At the G0W0@HSE06 level, stibnite antimony trisulfide [Pnma] (geometry: r2SCAN-rVV10) shows a calculated bandgap of 2.05 eV. As measured, it has a band gap of 1.7 eV (orthorhombic, 300 K). According to HSE06, Rb3Mg3CH3Cl8 [Pmm2] has a calculated bandgap of 4.63 eV.